First-principles data

* orthorhombic Li2FeCrO4 in Imma, orthorhombic: DFT-PBE conventional cell volume 287.7 Å³, number of atoms in the cell 32
* tetragonal NdBiO2Br2 in P4mm, tetragonal: rev-vdW-DF2 conventional cell volume 123.9 Å³, number of formula units Z 1
* KAcSeTe in R3m: DFT (r2SCAN) conventional cell volume (hexagonal axes) 456.8 Å³, number of atoms in the cell 12, volume per atom 38.06 Å³
* triclinic CrGe7As8Te20 in P1, triclinic: r2SCAN+rVV10 conventional cell volume (Z = 1) 988.6 Å³
* BaGaC3 in P6/mmm: r2SCAN+rVV10 conventional cell volume 166.0 Å³, number of atoms in the cell 10
* Ag2Rh3Zn in P4/mmm: DFT-PBEsol conventional cell volume (Z = 1) 86.77 Å³
* orthorhombic RbKSe in Pnma, orthorhombic: MACE-MPA-0 (machine-learned potential) conventional cell volume 442.0 Å³, number of formula units Z 4
* trigonal RbGeO6I in P312, trigonal: LAK conventional cell volume (9 atoms) 141.0 Å³, volume per atom 15.67 Å³
* fluorite-type CuAl2: PET-MAD-S 1.6 (machine-learned potential) conventional cell volume 191.3 Å³, number of formula units Z 4
* rhombohedral Na2SiSeO6 in R3, rhombohedral: r2SCAN-L conventional cell volume (hexagonal axes) 317.4 Å³, number of formula units Z 3
* rhombohedral Ba8Pt3Ag in R-3m, rhombohedral: rev-vdW-DF2 conventional cell volume (hexagonal axes) 1614 Å³, number of atoms in the cell 36, volume per atom 44.82 Å³
* orthorhombic TaTi2Mo9 in Immm, orthorhombic: BEEF-vdW conventional cell volume (Z = 2) 384.6 Å³
* rhombohedral Ti3CoS6 in R-3, rhombohedral: GFN1-xTB (tight binding) (remark: doubtful: it relaxed to a cell whose proportions differ from the given one's by over 8%) conventional cell volume (hexagonal axes, 30 atoms) 481.8 Å³
* trigonal Mg2ZnTe3O12 in P-31m, trigonal: hybrid DFT (HSE06) conventional cell volume 412.6 Å³, number of atoms in the cell 36, volume per atom 11.46 Å³
* Co6PtGe4 in P3m1: hybrid DFT (HSE06) (remark: doubtful) conventional cell volume 148.9 Å³, number of atoms in the cell 11
* rhombohedral La2Rh in R-3m, rhombohedral: DFT-PBEsol (remark: doubtful: it relaxed to a cell whose proportions differ from the given one's by over 8%) conventional cell volume (hexagonal axes) 264.5 Å³, number of formula units Z 3
* NbP2Se7 in C2/m: r2SCAN+rVV10 conventional cell volume 2224 Å³, number of formula units Z 8
* monoclinic In3Ag5O4 in C2/m, monoclinic: DFT-PBEsol conventional cell volume (Z = 2) 440.9 Å³
* hexagonal LiBH4 in P6_3mc, hexagonal: DFT (r2SCAN) conventional cell volume (12 atoms) 95.28 Å³
* tetragonal ordered LiI0.5Br0.5 in I-42d, tetragonal: DFT (r2SCAN) conventional cell volume (16 atoms) 460.5 Å³
* orthorhombic ordered BaS0.25Se0.75 in Pmmm, orthorhombic: DFT-PBEsol conventional cell volume (8 atoms) 274.1 Å³
* Zr3S2Se4 in C2/m: SevenNet-0+D3(BJ) (machine-learned potential) conventional cell volume 425.0 Å³, number of atoms in the cell 18
* orthorhombic Sc2Ni4BCSi2 in Amm2, orthorhombic: hybrid DFT (HSE06) conventional cell volume (20 atoms) 229.9 Å³
* trigonal Zr3TiC2Sn2 in P3m1, trigonal: optB88-vdW conventional cell volume 138.9 Å³, number of formula units Z 1, volume per atom 17.37 Å³